Calculated properties

- orthorhombic HfTiVN4 (space group Cmc2_1, #36): r²SCAN unit cell volume (Z = 4) 279.9 Å³
- trigonal Ti5Co7 (space group P-3m1, #164): r²SCAN (remark: doubtful) volume of the unit cell 153.9 Å³, number of formula units Z 1
- orthorhombic RuS2 (space group Pnnm, #58): r2SCAN+rVV10 cell volume V (Z = 2) 91.50 Å³, volume per atom 15.25 Å³
- tetragonal CaNiC (space group P4_2/mmc, #131): BLYP volume of the unit cell 98.60 Å³, number of atoms in the cell 6
- pyrochlore Hg2Ni2SF6: r2SCAN+U cell volume (88 atoms) 1236 Å³
- orthorhombic LiBiSe2 (space group Fdd2, #43): r2SCAN+rVV10 conventional cell volume (32 atoms) 772.5 Å³
- orthorhombic BaSrSn4O6 (space group Amm2, #38): PBEsol volume of the unit cell 463.2 Å³, number of formula units Z 2
- rhombohedral La2PtAu (space group R-3m, #166): r²SCAN volume of the conventional unit cell (hexagonal axes, 12 atoms) 343.8 Å³, volume per atom 28.65 Å³
- V7Mo (space group P4/mmm): PBEsol unit cell volume (8 atoms) 105.8 Å³
- CsAlF4 (space group C2/c): r²SCAN volume of the conventional unit cell (Z = 4) 421.7 Å³
- KNaSe (space group P4/nmm): PBEsol volume of the unit cell (Z = 2) 185.3 Å³
- tetragonal HgZnSe2 (space group I-42d, #122): PBEsol volume of the conventional unit cell 405.3 Å³, number of formula units Z 4